First-principles data

LaPtSb (F-43m)
functional: DFT (r2SCAN)
conventional cell volume (Z = 4): 319.8 Å³

CsCuTe (P-6m2)
functional: PET-OMat-S (machine-learned potential)
conventional cell volume (3 atoms): 103.0 Å³

Hg3SSe2 (P3m1)
functional: DFT (LDA)
conventional cell volume (12 atoms): 324.0 Å³

InPb (Fddd)
functional: DFT-PBEsol
conventional cell volume: 448.4 Å³
number of atoms in the cell: 16

BrCaCl5Li2Mg (P1)
functional: DFT-PBEsol
conventional cell volume: 217.8 Å³
number of atoms in the cell: 10

ordered Sc0.625Ga0.375N (Pmmm)
functional: r2SCAN0
conventional cell volume: 169.2 Å³
number of atoms in the cell: 16

C3Si5 (P-43m)
functional: BLYP
conventional cell volume (Z = 1): 107.3 Å³

Pt10SiGe (P-1)
functional: DFT (r2SCAN)
conventional cell volume: 185.1 Å³
number of formula units Z: 1

Hg2OCl (P-1)
functional: r2SCAN+D4
conventional cell volume: 190.4 Å³
number of formula units Z: 2
volume per atom: 23.80 Å³

Pr3Sc2Ga3O12 (Ia-3d)
functional: DFT (r2SCAN)
conventional cell volume (160 atoms): 2093 Å³
volume per atom: 13.08 Å³

HfSn2SiO8 (Cmm2)
functional: MACE-MPA-0 (machine-learned potential)
conventional cell volume: 271.2 Å³
number of atoms in the cell: 24
volume per atom: 11.30 Å³

PdTe (Cmcm)
functional: r2SCAN+SOC
conventional cell volume (8 atoms): 185.9 Å³
volume per atom: 23.23 Å³

alpha-PbO2-type germanium oxide
functional: DFT (r2SCAN)
conventional cell volume (12 atoms): 109.5 Å³
volume per atom: 9.126 Å³

Mn2O8V3 (P63mc)
functional: DFT (r2SCAN)
conventional cell volume (26 atoms): 275.1 Å³

InLa2Pd2 (P4/mbm)
functional: MS-B86bl
conventional cell volume (10 atoms): 246.7 Å³
volume per atom: 24.67 Å³

BrF2P (Pnma)
functional: r2SCAN+D4
conventional cell volume (16 atoms): 365.9 Å³

Pb5Ge2S5Se2 (R3m)
functional: AM05
conventional cell volume (hexagonal axes, Z = 3): 1033 Å³

BGa2In2NP4 (Cm)
functional: DFT-PBEsol
conventional cell volume (Z = 2): 360.1 Å³

ILaNi (P-3m1)
functional: r2SCAN+rVV10
conventional cell volume (Z = 2): 176.1 Å³

AlCr2Ga2La3O12 (P1)
functional: DFT (r2SCAN)
conventional cell volume (20 atoms): 224.6 Å³

Co2FePt5 (Cm)
functional: PET-OMat-S (machine-learned potential)
conventional cell volume: 454.5 Å³
number of formula units Z: 4

Ge3HfO8 (C2/m)
functional: DFT-PBE
conventional cell volume: 251.6 Å³
number of formula units Z: 2

stannite Cu2HgGeS4 (I-42m)
functional: DFT (r2SCAN)
conventional cell volume (16 atoms): 318.2 Å³

germanium carbide (P63/mmc)
functional: DFT (LDA)
conventional cell volume: 61.26 Å³
number of formula units Z: 2
volume per atom: 15.31 Å³